First-principles data

- AuGeP (space group C2): HSE06 with spin–orbit coupling undoped Seebeck coefficient at 300 K 60 uV/K, undoped Seebeck coefficient at 600 K 61 uV/K, undoped Seebeck coefficient at 900 K 56 uV/K
- TlNbOBr4 (space group C2): HSE06 with spin–orbit coupling Seebeck coefficient α (undoped, direction of maximum σ, T = 900 K) 177 uV/K, undoped Seebeck coefficient along the second-best conducting direction at 900 K -163 uV/K, thermopower S at 900 K (undoped, direction of third-highest electrical conductivity) 1017 uV/K
- MgTa2S4 (space group Imm2): r2SCAN with spin–orbit coupling (remark: The undoped crystal's own electrons and holes change the coefficient by 10 μV/K or more up to 10¹⁸ per cm³ at 300 K, up to 10¹⁹ at 600 K and up to 10²⁰ at 900 K, and the second set's often at heavier doping and lower temperature too. Those values, of which some even have their sign reversed, hang on the gap, and on giving electrons and holes the same relaxation time. r2SCAN usually makes a gap too narrow. HSE06 gives these bands a gap of 0.48 eV) thermopower S (undoped, c direction, 300 K) -178 uV/K, thermopower S (undoped, c direction, 600 K) -118 uV/K, thermopower S (undoped, c direction, 900 K) -73 uV/K
- Tb2O2Te (space group I4/mmm): HSE06 hybrid DFT undoped a-axis Seebeck coefficient at 900 K 588 uV/K, thermopower S (undoped, c direction, 900 K) 1073 uV/K